K2SrV3F12 (C2/m)
functional: r²SCAN+U
cell volume V: 586.8 Å³
number of atoms in the cell: 36

SrZnO$_{2}$ (No. 152)
functional: r²SCAN+D3(BJ)
cell volume V: 180.1 Å³
number of atoms in the cell: 12

K2SI3Br3 (Fmm2)
functional: HSE06
cell volume V (Z = 4): 1290 Å³

HfPdH (No. 63)
functional: r²SCAN
cell volume V: 152.0 Å³
number of atoms in the cell: 12